DFT results

formula, symmetry, case, functional, remark, result
tetragonal CuAl5, P4/mmm, -, r²SCAN, "metallic, and in good metals electrons carry most of the heat", electronic thermal conductivity from the Wiedemann–Franz law at 300 K 170 W/(m·K); B/G ratio 2.47; longitudinal wave velocity 6.57 km/s; transverse acoustic velocity 3.37 km/s; mean acoustic wave velocity 3.77 km/s; Debye temperature θD 455 K; amorphous limit of the lattice thermal conductivity 1.2 W/(m·K)
tetragonal BaPd2Sb2, I4/mmm, -, r²SCAN+rVV10, -, ħω_p 4.99 eV; root-mean-square Fermi velocity 7.80 ×10⁵ m/s; bulk resistivity × electron mean free path 15.8 ×10⁻¹⁶ Ω m²; smallest intraband plasma frequency 4.54 eV; highest plasma frequency ωp in any direction 5.79 eV; product of resistivity and electron mean free path along the most favourable axis 13.0 ×10⁻¹⁶ Ω m²
hexagonal LuOs3B2, P6/mmm, -, r²SCAN, -, colour parameter L* 77; CIELAB a* 4; CIE 1976 b* coordinate 14; CIELAB chroma 14
Sr2GdRuO6, P21/c, at 600 K, r²SCAN, -, frequency below which phonons contribute 50% of κL in 100 nm grains 62 cm^-1; frequency below which phonons contribute 90% of κL in 100 nm grains 198 cm^-1